Formula  Symmetry  Case  Theory  Remark  Magnetic moment [μB per atom]
K2TaF6  P42/mnm  -  r2SCAN  -  0.11
TlPuCl₄  C2/c, #15  -  r2SCAN+rVV10  -  0.83
La₈IrAu₂C  P-1, #2  -  r2SCAN  -  0.08
Cs₂Ag₂NpSe₄  C2/m, #12  -  r2SCAN+rVV10  -  0.00
Sc₂TeS₂  Immm, #71  -  HSE06+D3  -  0.00
Rb₂Zn₃GeAs₄  C222, #21  -  r2SCAN  -  0.00
KHgMnBr₅  C2/c, #15  -  r2SCAN+U+rVV10  -  0.00
CaAs₂  I4₁22, #98  -  r2SCAN  -  0.00
CrB-type VB  Cmcm  -  r2SCAN  -  0.00
ThNbGe  I4/mmm, #139  -  r2SCAN  -  0.00
Sn₃O₂F₂  P2₁/m, #11  -  r2SCAN+rVV10  -  0.00
BiCu₁₆Al₁₅Se₁₆S₁₆  C2, #5  -  r2SCANh  -  0.00
VFeSb  P6₃/mmc, #194  uniaxial [1-100] strain of -3%  PBEsol  doubtful  0.11
Mg₃Mn₂Ga₇  C2/c, #15  -  r2SCAN  -  0.00
FeCoSb₄  P2/m, #10  (110) surface, slab thickness = 11.2 Å  LDA  -  0.04
AgAlO2  Pna21  -  r2SCAN  -  0.00
CsCo₂P₂  I4/mmm, #139  -  r2SCAN  -  0.00
Ca₇La₂Sm₂O₉  I4/mmm, #139  -  r2SCAN  4f moments left out  0.06
V9O17  P-1  +1.5% biaxial strain in the (001) plane, other dimensions held  r2SCAN  -  0.42
HgRhPuO₆  P-31c, #163  -  r2SCAN  -  0.00
FeGa₂S₄  P-3m1, #164  -  r2SCAN+rVV10  -  0.00
Cr₃CP  Cmcm, #63  -  r2SCAN  -  0.00
Cu₂CTe₃  Imm2, #44  -  r2SCAN+rVV10  -  0.00
LaCo  P63/mmc  +0.5% biaxial strain in the (0001) plane  PBEsol+SOC  doubtful  0.26